Computed values

| compound | space group | case | theory | theoretical lowest direct bandgap [eV] |
|---|---|---|---|---|
| Al₃NAs₂ | #119 | - | HSE06@PBE | 1.039 |
| ordered Ge₀.₂₅Si₀.₇₅ | #156 | +3% equibiaxial strain in (0001), other strain components zero | GW (G0W0@PBE) | 0.699 |